First-principles data

Formula & Symmetry & Method & Signed spin polarisation of the current (majority +, minority −) [%] & Fermi velocity (RMS average) [10⁵ m/s] & Minimum directional plasma frequency [eV] & ρ × λ [10⁻¹⁶ Ω m²] & Resistivity–mean free path product along the most favorable axis [10⁻¹⁶ Ω m²] & Highest ρλ among the transport axes [10⁻¹⁶ Ω m²] \\
\hline
CsCd & No. 2 & r²SCAN+rVV10 & 0.00 & 3.19 & 1.29 & 55.1 & 35.9 & 96.2 \\